r2SCAN gives Au2Cu2Mg [#12] a ΔE_hull of 59 meV per atom, a cohesive energy per atom of 3.50 eV/atom, a N(EF) of 0.27 per eV per atom, a Sommerfeld constant without mass enhancement of 3.25 mJ/(mol K²), a density of 12.03 g/cm³ and a formation energy per atom including spin-orbit coupling of -0.239 eV/atom.
r2SCAN predicts that BPt5Sc [#123] has a ΔE_hull of 45 meV per atom, a cohesive energy per atom of 6.25 eV/atom, a N(EF) of 0.47 per eV per atom, a Sommerfeld constant without mass enhancement of 7.70 mJ/(mol K²), a density of 16.83 g/cm³ and a formation energy per atom including spin-orbit coupling of -0.697 eV/atom.
r2SCAN predicts that Hf3N8Sc3Ta [#166] has a ΔE_hull of 44 meV per atom, a cohesive energy per atom of 7.08 eV/atom, a N(EF) of 0.14 per eV per atom, a Sommerfeld constant without mass enhancement of 5.1 mJ/(mol K²), a density of 8.88 g/cm³ and a formation energy per atom including spin-orbit coupling of -1.917 eV/atom.
r2SCAN gives GaNi8P2 [#2] a ΔE_hull of 63 meV per atom, a cohesive energy per atom of 4.64 eV/atom, a N(EF) of 0.60 per eV per atom, a Sommerfeld constant without mass enhancement of 15.5 mJ/(mol K²) and a density of 8.29 g/cm³.